According to hybrid DFT (HSE06), InGa2Al3Sb6 (P3m1) has a unit-cell volume (12 atoms) of 361.6 Å³. According to r²SCAN+rVV10, C12H4B2Br2Cl4 (No. 15) has a unit-cell volume of 1397 Å³, a number of atoms in the cell of 96 and a volume per atom of 14.55 Å³.